Computed values

Crystal, Space group, Method, Remark, Result
Zn₃AuAgRh, I4/mmm, PET-OMAD-S (machine-learned potential), -, cell volume 347.4 Å³; number of atoms in the cell 24
β-SrCN2, R-3m, DFT-r2SCAN, -, "cell volume (hexagonal axes, 12 atoms) 206.9 Å³"
thallous selenide, I422, r²SCAN+rVV10, -, cell volume (Z = 10) 907.5 Å³
LiNaCl₂, P4/mmm, DFT-r2SCAN, -, cell volume (4 atoms) 78.76 Å³
Nb2C, P-3m1, DFT-r2SCAN, -, cell volume (Z = 1) 42.33 Å³; volume per atom 14.11 Å³
SnAg₂, Cmcm, DFT-HSE06, -, cell volume 239.7 Å³; number of atoms in the cell 12
TiZrS₄, P2₁/m, MACE-MPA-0 (machine-learned potential), -, cell volume 233.5 Å³; number of formula units Z 2; volume per atom 19.46 Å³
Co₂BaSbAs, I4mm, DFT-r2SCAN, "doubtful: the cells may be in different spin or electronic states, so their differences needn't come from the stated change", cell volume (Z = 2) 211.7 Å³
Cu2HgSiSeTe3, Cm, DFT-HSE06, -, cell volume 429.1 Å³; number of formula units Z 2; volume per atom 26.82 Å³
LiPtIn2, Fm-3m, PET-OMat-S (machine-learned potential), -, cell volume (16 atoms) 288.8 Å³
Al₂TiInSb₄, I4̄, HISS, -, cell volume 499.9 Å³; number of formula units Z 2; volume per atom 31.24 Å³
In₂Cu₂AgNi₃, Pmm2, revPBE, -, cell volume (Z = 1) 117.8 Å³
BeCsBr₃, Cmc2₁, DFT-HSE06, -, cell volume (20 atoms) 729.0 Å³
PtMo, P4/mmm, DFT (LDA), -, cell volume 29.40 Å³; number of atoms in the cell 2; volume per atom 14.70 Å³
B2 nickel monoaluminide, Pm3̄m, DFT-r2SCAN, -, cell volume (2 atoms) 23.44 Å³
AlLaGe₂, P3̄m1, DFT (LDA), -, cell volume 175.4 Å³; number of atoms in the cell 8
Sc₂Y₃Ge₃, P6₃/mcm, DFT-r2SCAN, -, cell volume (Z = 2) 367.8 Å³; volume per atom 22.99 Å³
Zn₆IrSrBa, P3m1, HISS, -, cell volume 194.6 Å³; number of atoms in the cell 9
LuSI, Pmmn, r²SCAN+rVV10, -, cell volume 192.7 Å³; number of formula units Z 2
Ca2YAgSe4, P2/m, DFT-HSE06, -, cell volume (8 atoms) 201.3 Å³; volume per atom 25.16 Å³
HfPbCa₂O₆, I4/m, PET-OMat-S (machine-learned potential), -, cell volume (Z = 2) 276.1 Å³
HgTlCsCl₆, P312, r²SCAN+rVV10, -, cell volume 308.5 Å³; number of formula units Z 1; volume per atom 34.28 Å³
NbSi₄C₅, I4̄m2, DFT-PBE, -, cell volume 225.2 Å³; number of formula units Z 2
silver hexafluorotantalate, P4₂/mcm, DFT-r2SCAN, -, cell volume (Z = 2) 235.2 Å³; volume per atom 14.70 Å³